Simulation summary

DFT-r2SCAN predicts that Heusler Co2FeSn (Fm-3m) has a first-neighbor distance r(Co–Fe) of 2.58 Å and a first-neighbor distance r(Co–Sn) of 2.58 Å.
DFT-r2SCAN predicts that monoclinic Hf8FeZn2 (C2/m) has a first-neighbor distance r(Hf–Fe) of 2.69 Å and a first-neighbor distance r(Hf–Zn) of 2.73 Å.
DFT-r2SCAN gives monoclinic Sc4PSeS2 (P2/m) a first-neighbor distance r(Sc–S) of 2.57 Å, a first-neighbor distance r(Sc–P) of 2.59 Å and a first-neighbor distance r(Sc–Se) of 2.73 Å.
DFT-r2SCAN gives tetragonal Ca2PdF6 (P42/mnm) a first-neighbor distance r(Pd–F) of 2.18 Å and a first-neighbor distance r(Ca–F) of 2.24 Å.
r2SCAN+rVV10 gives C15H18BrNO3 (P21) a first-neighbor distance r(H–O) of 0.97 Å, a first-neighbor distance r(C–H) of 1.08 Å, a first-neighbor distance r(O–N) of 1.22 Å, a closest C–C contact distance of 1.39 Å and a first-neighbor distance r(C–Br) of 1.90 Å.
DFT-r2SCAN gives rhombohedral RbCdF3 (R-3c) a first-neighbor distance r(Cd–F) of 2.21 Å and a first-neighbor distance r(Rb–F) of 2.92 Å.
r2SCAN+rVV10 predicts that hexagonal AsF5 (P63/mmc) has a first-neighbor distance r(As–F) of 1.68 Å.
r2SCAN+rVV10 predicts that monoclinic Rb3Ac2ThS6 (C2/m) has a first-neighbor distance r(Th–S) of 2.84 Å, a first-neighbor distance r(Ac–S) of 3.01 Å and a first-neighbor distance r(Rb–S) of 3.31 Å.
DFT-r2SCAN predicts that RhIr3 (I4/mmm) has a closest Ir–Ir contact distance of 2.71 Å and a first-neighbor distance r(Rh–Ir) of 2.71 Å.
DFT-r2SCAN gives orthorhombic FeAsSe (Pmn21) a first-neighbor distance r(Fe–As) of 2.34 Å and a first-neighbor distance r(Fe–Se) of 2.37 Å.
r2SCAN+rVV10 predicts that monoclinic Cs5KH6 (C2/m) has a first-neighbor distance r(K–H) of 2.92 Å and a first-neighbor distance r(Cs–H) of 3.08 Å.
DFT-r2SCAN predicts that rhombohedral LiTl3Zr3S8 (R-3m) has a first-neighbor distance r(Zr–S) of 2.55 Å, a first-neighbor distance r(Li–S) of 2.65 Å and a first-neighbor distance r(Tl–S) of 3.14 Å.
DFT-r2SCAN predicts that triclinic LiV3O6(TeO3)2 (P-1) has a first-neighbor distance r(V–O) of 1.59 Å, a first-neighbor distance r(Te–O) of 1.88 Å and a first-neighbor distance r(Li–O) of 1.92 Å.
r2SCAN+rVV10 predicts that orthorhombic Tl3HBr4 (Pmn21) has a first-neighbor distance r(H–Br) of 1.70 Å and a first-neighbor distance r(Tl–Br) of 2.96 Å.
DFT-r2SCAN gives cubic MgVRuRh (F-43m) a first-neighbor distance r(Mg–Rh) of 2.62 Å and a first-neighbor distance r(V–Ru) of 2.62 Å.
r2SCAN+U predicts that cubic KMnCl3 has a first-neighbor distance r(Mn–Cl) of 2.51 Å and a first-neighbor distance r(K–Cl) of 3.55 Å.
r2SCAN+rVV10 predicts that monoclinic C16H18FN (C2) has a first-neighbor distance r(C–H) of 1.08 Å, a first-neighbor distance r(C–N) of 1.29 Å, a closest C–C contact distance of 1.35 Å and a first-neighbor distance r(C–F) of 1.35 Å.
DFT-r2SCAN predicts that CaMgSn (P21/m) has a first-neighbor distance r(Mg–Sn) of 2.91 Å and a first-neighbor distance r(Ca–Sn) of 3.26 Å.
DFT-r2SCAN gives orthorhombic BaYAuSi3 (Fmmm) a closest Si–Si contact distance of 2.35 Å, a first-neighbor distance r(Au–Si) of 2.36 Å, a first-neighbor distance r(Y–Si) of 3.29 Å and a first-neighbor distance r(Ba–Si) of 3.30 Å.
DFT-r2SCAN predicts that hexagonal LaCu2Ga3 (P6/mmm) has a first-neighbor distance r(Cu–Ga) of 2.57 Å and a first-neighbor distance r(La–Cu) of 3.12 Å.
r2SCAN+rVV10 predicts that Sr4RhCl3 (P2/c) has a first-neighbor distance r(Sr–Rh) of 2.88 Å and a first-neighbor distance r(Sr–Cl) of 2.94 Å.
DFT-r2SCAN predicts that AgSn2GeSe4 (P2/m) has a first-neighbor distance r(Ge–Se) of 2.81 Å, a first-neighbor distance r(Ag–Se) of 2.85 Å and a first-neighbor distance r(Sn–Se) of 2.90 Å.
r2SCAN+rVV10 gives C8H14O2N2 (P-1) a first-neighbor distance r(H–N) of 1.03 Å, a first-neighbor distance r(C–H) of 1.09 Å, a first-neighbor distance r(C–O) of 1.24 Å and a first-neighbor distance r(C–N) of 1.33 Å.
r2SCAN+rVV10 gives Na2TlAgCl6 (R3) a first-neighbor distance r(Tl–Cl) of 2.60 Å, a first-neighbor distance r(Ag–Cl) of 2.64 Å and a first-neighbor distance r(Na–Cl) of 2.73 Å.
DFT-r2SCAN gives tetragonal Sr2Pd4GeP3 (P-4m2) a first-neighbor distance r(Pd–P) of 2.42 Å, a first-neighbor distance r(Pd–Ge) of 2.51 Å and a first-neighbor distance r(Sr–P) of 3.27 Å.
DFT-r2SCAN predicts that MoPt2GeSi2 (Pmc21) has a first-neighbor distance r(Pt–Si) of 2.37 Å, a first-neighbor distance r(Pt–Ge) of 2.52 Å and a first-neighbor distance r(Mo–Si) of 2.53 Å.
r2SCAN+U predicts that monoclinic Mn3NbO8 (Cc) has a first-neighbor distance r(Mn–O) of 1.85 Å and a first-neighbor distance r(Nb–O) of 1.88 Å.
DFT-r2SCAN gives Ce(IO3)3 (P21/c) a first-neighbor distance r(I–O) of 1.81 Å and a first-neighbor distance r(Ce–O) of 2.42 Å.
DFT-r2SCAN predicts that NiInHfSe3 (Cmcm) has a first-neighbor distance r(Ni–Se) of 2.38 Å, a first-neighbor distance r(Hf–Se) of 2.69 Å and a first-neighbor distance r(In–Se) of 3.20 Å.
DFT-r2SCAN gives CsHgF2 (P21/c) a first-neighbor distance r(Hg–F) of 2.14 Å and a first-neighbor distance r(Cs–F) of 2.84 Å.
DFT-r2SCAN gives tetragonal PdAg4Zn5 (P4/mmm) a first-neighbor distance r(Pd–Zn) of 2.63 Å and a first-neighbor distance r(Ag–Zn) of 2.72 Å.
DFT-r2SCAN gives LaMgAu4Zn2 (R-3m) a first-neighbor distance r(Au–Zn) of 2.71 Å, a first-neighbor distance r(Mg–Au) of 2.71 Å and a first-neighbor distance r(La–Au) of 3.14 Å.